Calculated properties

When amorphous Nb51Ta17Ti12Te20 oxide is calculated with r²SCAN+rVV10 (remark: a learned potential made the glass), the mean Z*_Nb is 6.33 e, the mean Z*_O is -2.50 e, the mean Z*_Ta is 6.46 e, the mean Z*_Te is 4.55 e and the mean Z*_Ti is 5.00 e.
When MnO<sub>9</sub>P<sub>3</sub> [P-1] is calculated with r²SCAN+U shifted to the HSE06 gap, the long-wavelength index of refraction is 1.66, the optical permittivity ε<sub>opt</sub> is 2.76, the n(589 nm) is 1.69, the zero-frequency electronic birefringence Δn(0) is 0.093, the birefringence Δn at 589 nm is 0.115 and the Abbe number is 29.
We ran PET-MAD-S 1.6 (machine-learned potential) on Cd<sub>5</sub>SSe<sub>3</sub>Te [R3m] (+2.4% uniaxial strain along [11-20]) and found that its frequency of the lowest Γ-point optical mode (negative values denote imaginary frequencies) is 22.59 cm-1.
When Pr2CBr [P63/mmc] is calculated with r²SCAN, the average QTAIM atomic volume of Pr is 22.1 Å^3, the average QTAIM atomic volume of C is 20.1 Å^3 and the average QTAIM atomic volume of Br is 32.0 Å^3.
When intermetallic TaZnGa [Amm2] is calculated with r²SCAN, the CIE 1976 lightness is 78, the a* coordinate in CIELAB color space is -1, the colour coordinate b* is 3 and the chroma C* is 3.
When the junction between Al<sub>x</sub>Ga<sub>1−x</sub>P (x = 0.625) and Al<sub>x</sub>Ga<sub>1−x</sub>P (x = 0.3125) (substrate: AlAs<sub>0.0625</sub>P<sub>0.9375</sub>(001)) is calculated with HSE06+SOC, the electron barrier from Al<sub>0.625</sub>Ga<sub>0.375</sub>P into Al<sub>0.3125</sub>Ga<sub>0.6875</sub>P is 0.164 eV, the hole barrier from Al<sub>0.625</sub>Ga<sub>0.375</sub>P into Al<sub>0.3125</sub>Ga<sub>0.6875</sub>P is -0.194 eV, the computed E<sub>g</sub>(Al<sub>0.625</sub>Ga<sub>0.375</sub>P) is 2.198 eV and the computed E<sub>g</sub>(Al<sub>0.3125</sub>Ga<sub>0.6875</sub>P) is 2.169 eV.
When potassium copper cadmium sulfide (KCuCdS<sub>2</sub>) [P2/c] is calculated with r²SCAN+rVV10, the K-site V<sub>zz</sub> is 1.04 ×10²¹ V/m², the EFG asymmetry parameter η at the K site is 0.17, the absolute value of eQV_zz/h at the potassium nucleus is 1.52 MHz, the highest pure quadrupole resonance frequency of potassium is 0.764 MHz, the Cu-site V<sub>zz</sub> is -11.3 ×10²¹ V/m² and the EFG asymmetry parameter η at the Cu site is 0.12.
We ran HSE06+SOC on negative charge carriers (e⁻) in hafnium titanium oxide (Hf<sub>3</sub>TiO<sub>8</sub>) [I-42m] and found that its thermopower S with 1e+18 carriers/cm³ at 900 K is -804 μV/K, its thermopower S with 1e+19 carriers/cm³ at 900 K is -606 μV/K, its thermopower S with 1e+20 carriers/cm³ at 900 K is -408 μV/K and its thermopower S with 1e+21 carriers/cm³ at 900 K is -213 μV/K.
When strontium manganese nitride (Sr<sub>2</sub>MnN<sub>3</sub>) [Cmce] is calculated with r²SCAN, the electron DOS effective mass is 1.6 mₑ, the N<sub>C</sub> (300 K) is 5.2e+19 cm^-3, the gap to the next-higher conduction band in the same spin channel is 0.02 eV, the effective hole mass is 2.0 mₑ, the hole density-of-states effective mass is 3.6 mₑ and the effective density of states for holes at T = 300 K is 1.7e+20 cm^-3.
When rubidium sodium chromium bromide (Rb<sub>2</sub>NaCrBr<sub>6</sub>) [Fm-3m] is calculated with r²SCAN+U+rVV10, the VB1–VB2 splitting in the spin channel of the VBM is 0.00 eV.
We ran r²SCAN on scheelite-type GeHfO<sub>4</sub> and found that its a-axis length is 4.847 Å, its cell length c is 10.48 Å, its theoretical density is 8.503 g/cm3 and its ⟨d<sub>NN</sub>⟩ is 1.833 Å. When it is measured, a = 4.85, c = 10.5 Å (scheelite).
When Ta3Co3C [Fd-3m] is calculated with r²SCAN, the modulus of the Co atomic spin moment with SO coupling is 1.68 μB and the total spin mag. moment incl. SO coupling is 4.36 μB per formula unit.
When intermetallic Ni<sub>4</sub>Rh<sub>3</sub>Zn [I4/mmm] is calculated with r²SCAN, the Ni-site V<sub>zz</sub> is 2.39 ×10²¹ V/m², the EFG asymmetry parameter η at the Ni site is 0.82, the absolute value of eQV_zz/h at the nickel nucleus is 9.35 MHz, the highest pure quadrupole resonance frequency of nickel is 5.17 MHz, the Zn-site V<sub>zz</sub> is 3.10 ×10²¹ V/m² and the EFG asymmetry parameter η at the Zn site is 0.00.
When a random solid solution of Cu<sub>2</sub>HgSiSe<sub>3.583</sub>S<sub>0.417</sub> [Pmn2<sub>1</sub>] is calculated with r²SCAN, the enthalpy of formation is -0.36 eV per atom.
When BiScO<sub>3</sub>(010) (Cc) on top of ZnSe(110) (F-43m) is calculated with r²SCAN+rVV10, the ideal work of separation (W<sub>sep</sub>) is 0.660 J/m² and the shortest distance across the interface is 1.93 Å.
When barium lanthanum sulfide (Ba<sub>2</sub>La<sub>3</sub>S<sub>6</sub>) [C2/m] is calculated with r²SCAN+rVV10, the C<sub>46</sub> is 13.1 GPa.